According to TASK, VMo<sub>2</sub> (space group No. 164) has a DOS near E<sub>F</sub> (about ±0.2 eV) of 0.517 states/eV per atom and a Fermi-surface average of v<sub>F</sub> of 6.706 10⁵ m/s.
At the vdW-DF2 level, Sc3Mn2PtGe3 (space group Amm2) (no spin) shows a DOS near E<sub>F</sub> (about ±0.2 eV) of 0.854 states/eV per atom and an energy referenced to the solution from a ferromagnetic initial guess of 209.7 meV per Mn atom.
According to DFT-LDA, a (001) slab of VCr<sub>2</sub> (space group No. 139) (slab thickness = 8.6 Å) has a DOS near E<sub>F</sub> (about ±0.2 eV) of 0.740 states/eV per atom, a DOS spin polarization near E<sub>F</sub> of 8.12 % and a largest on-site spin moment of 1.909 Bohr magnetons.
According to GGA-PBEsol, Ti<sub>2</sub>PdNiSi<sub>4</sub> (space group No. 6) (uniaxial strain ε = -1.2% along [010]) has a DOS near E<sub>F</sub> (about ±0.2 eV) of 0.399 states/eV per atom, a strain energy of 1.070 meV atom⁻¹ and an axial stress under uniaxial loading (tensile positive) of -2.043 GPa.
At the DFT-LDA level, LaNi3Ag2 (space group Cmmm) (on the lattice of LaNi3Cu2) shows a DOS near E<sub>F</sub> (about ±0.2 eV) of 0.539 states/eV per atom.
At the DFT-LDA level, Sc<sub>6</sub>Sn<sub>2</sub>N (space group No. 225) shows a DOS near E<sub>F</sub> (about ±0.2 eV) of 1.012 states/eV per atom.
At the DFT-LDA level, RhZn (space group No. 221) (lattice fixed to that of RhAl) shows a DOS near E<sub>F</sub> (about ±0.2 eV) of 0.770 states/eV per atom, a Fermi-surface average of v<sub>F</sub> of 4.767 10⁵ m/s, a Drude plasma energy ħω_p averaged over directions of 7.254 eV and a bulk resistivity × MFP, directional mean of 7.167 10⁻¹⁶ Ω m².
According to GGA-PBEsol, IrNiCu3Al5 (space group Cm) (+3% shear strain between [100] and [010]) has a DOS near E<sub>F</sub> (about ±0.2 eV) of 0.314 states/eV per atom, a strain energy of 3.042 meV atom⁻¹ and a shear stress σ<sub>s</sub> of 2.358 GPa.
According to DFT-LDA, FeNi<sub>4</sub>Zn<sub>2</sub>Sn (space group No. 123) (lattice fixed to that of FeIr<sub>4</sub>Zn<sub>2</sub>Sn) has a DOS near E<sub>F</sub> (about ±0.2 eV) of 0.867 states/eV per atom, a DOS spin polarization near E<sub>F</sub> of -39.37 %, a largest on-site spin moment of 2.911 Bohr magnetons, a spin-orbit-induced magnetic anisotropy energy (positive for an easy axis) of 0.035 meV atom⁻¹, a uniaxial magnetocrystalline anisotropy constant K<sub>u</sub> (positive for easy axis) of 0.410 MJ/m³ and an orbital magnetic moment of the most magnetic element of 0.092 Bohr magnetons.
According to TM, HfCoNiSi<sub>3</sub> (space group No. 160) (under biaxial strain of +1% in the (0001) plane) has a DOS near E<sub>F</sub> (about ±0.2 eV) of 0.357 states/eV per atom, a strain energy of 2.235 meV atom⁻¹ and a mean biaxial stress (tension positive) of 2.663 GPa.
According to GGA-PBEsol, rock-salt NbC (space group Fm-3m) (+2.25% uniaxial strain along [111], other dimensions held) has a DOS near E<sub>F</sub> (about ±0.2 eV) of 0.370 states/eV per atom, a Fermi-surface average of v<sub>F</sub> of 7.959 10⁵ m/s, a strain energy of 9.085 meV atom⁻¹ and an axial stress under uniaxial loading (tensile positive) of 11.78 GPa.
According to HISS, the (001) surface of ZrCd (space group P4/nmm) (8.9 Å film) has a DOS near E<sub>F</sub> (about ±0.2 eV) of 1.232 states/eV per atom.
At the DFT-LDA level, Cr<sub>2</sub>Pt<sub>3</sub> (space group No. 139) (lattice fixed to that of V<sub>2</sub>Pt<sub>3</sub>) shows a DOS near E<sub>F</sub> (about ±0.2 eV) of 1.112 states/eV per atom and a largest on-site spin moment of 0.000 Bohr magnetons.
At the GGA-PBEsol level, a (100) slab of Hf<sub>5</sub>N<sub>4</sub> (space group No. 87) (slab thickness = 14.2 Å) shows a DOS near E<sub>F</sub> (about ±0.2 eV) of 0.449 states/eV per atom.
At the GGA-PBEsol level, a (11-20) slab of Ti<sub>2</sub>VMoC<sub>4</sub> (space group No. 160) (slab thickness = 4.5 Å) shows a DOS near E<sub>F</sub> (about ±0.2 eV) of 0.588 states/eV per atom.
According to GGA-PBEsol, the (100) surface of La2Rh2Pd (space group Immm) (9.1 Å film) has a DOS near E<sub>F</sub> (about ±0.2 eV) of 0.686 states/eV per atom.